Ta-Nb-W compound TaNb4W3 (Pmna) | DFT-r2SCAN | energy above the convex hull: 28 meV/atom | atomization energy per atom: 7.23 eV per atom | DOS at EF: 0.91 per eV per atom | unenhanced Sommerfeld coefficient γ: 17.20 mJ/(mol K²) | density: 13.44 g/cm^3 | ΔHf (incl. SOC): -0.025 eV per atom
Cu2Sb with 8 of 16 Cu atoms replaced by Pd | DFT-r2SCAN | volume change vs. the unreacted elements: -11.51 % | heat of formation: -0.2162 eV/atom | E_hull (compound itself excluded from the hull): 0.0746 eV/atom
MoPO4F (C2/m) | r2SCAN+U | vibrational entropy at 50 K: 7.7 J/(mol K) | vibrational entropy at 100 K: 28.7 J/(mol K) | vibrational entropy at 200 K: 76.3 J/(mol K) | vibrational entropy at 298 K: 118.3 J/(mol K) | vibrational entropy at 600 K: 214.2 J/(mol K) | vibrational entropy at 1000 K: 295.4 J/(mol K)
alpha-Ti2O3 | PBEsol+DMFT | Sommerfeld parameter γ: 6.845 mJ/(mol K²)
AgBO2 (I-42d) | DFT-r2SCAN | vibrational entropy at 50 K: 6.4 J/(mol K) | vibrational entropy at 100 K: 21.2 J/(mol K) | vibrational entropy at 200 K: 47.6 J/(mol K) | vibrational entropy at 298 K: 70.8 J/(mol K) | vibrational entropy at 600 K: 125.2 J/(mol K) | vibrational entropy at 1000 K: 172.4 J/(mol K)
cubic TiC, spin-orbit: if heavy | r2SCAN with the coupling to phonons | r2SCAN electronic specific heat coefficient γ, including any spin-orbit correction: 0.71 mJ/(mol K²) [expt.: Sommerfeld coefficient = 0.51 mJ/(mol K²) (B1 (NaCl type))]
yttrium bismuth selenide (Y3BiSe2) (P-3m1) | r2SCAN+rVV10 | energy above the convex hull: 22 meV/atom | atomization energy per atom: 5.22 eV per atom | DOS at EF: 0.39 per eV per atom | unenhanced Sommerfeld coefficient γ: 5.46 mJ/(mol K²) | density: 6.75 g/cm^3 | ΔHf (incl. SOC): -1.711 eV per atom
gallium aluminum phosphide (Ga2Al3P5) (C2) | DFT-PBEsol | wavenumber of the lowest-lying optical phonon at the Brillouin zone centre (negative if imaginary): 115.7 cm-1 | isotropically averaged linear thermal expansion coefficient (TEC) at 300 K: 3.500 ppm/K | mean Gruneisen parameter ⟨γ⟩ (300 K): 0.526 | heat capacity at constant pressure (300 K): 211.4 J/(mol K) | third-law entropy at 298.15 K: 232.2 J/(mol K)
hafnium tantalum niobium carbide (HfTaNbC3) (P3m1), biaxially strained by -1.2% in the (11-20) plane | PBEsol+DMFT | Sommerfeld parameter γ: 4.002 mJ/(mol K²)
In(IO3)3 (R-3) | r2SCAN+rVV10 | molar heat capacity at constant volume at 50 K: 60 J/(mol K) | molar heat capacity at constant volume at 100 K: 126 J/(mol K) | molar heat capacity at constant volume at 200 K: 205 J/(mol K) | molar heat capacity at constant volume at 298 K: 248 J/(mol K) | molar heat capacity at constant volume at 600 K: 299 J/(mol K) | molar heat capacity at constant volume at 1000 K: 315 J/(mol K)
hafnium vanadium indium nitride (HfVInN) (P-3m1), lattice parameters set to HfTiInN values | PBEsol+DMFT | Sommerfeld parameter γ: 6.656 mJ/(mol K²)
scandium titanium tin nitride (Sc2Ti2Sn2N) (I4/mmm) | DFT-r2SCAN | energy above the convex hull: 0.0 meV/atom | atomization energy per atom: 5.15 eV per atom | DOS at EF: 0.68 per eV per atom | unenhanced Sommerfeld coefficient γ: 11.20 mJ/(mol K²) | density: 5.61 g/cm^3 | ΔHf (incl. SOC): -1.047 eV per atom
CoIr4Zn (P4/mmm), on the lattice of CoPt4Zn | PBEsol+DMFT | Sommerfeld parameter γ: 29.772 mJ/(mol K²)
Ti-Ir compound TiIr2 (Fd-3m) | PBEsol+DMFT | Sommerfeld parameter γ: 10.539 mJ/(mol K²)
Hf4Te5S (C2/m) | r2SCAN+rVV10 | energy above the convex hull: 71 meV/atom | atomization energy per atom: 5.27 eV per atom | DOS at EF: 0.28 per eV per atom | unenhanced Sommerfeld coefficient γ: 6.6 mJ/(mol K²) | density: 8.98 g/cm^3 | ΔHf (incl. SOC): -1.026 eV per atom
titanium vanadium gallium carbide (TiVGaC) (P-3m1) | PBEsol+DMFT at 600 K with a fixed double counting | magnetic-ion share of the DMFT DOS at the gap edge where that share is smaller (0 if gapless or if a wide band sets the gap): 0.00 % | electronic heat capacity coefficient by DMFT: 4 mJ/(mol K²)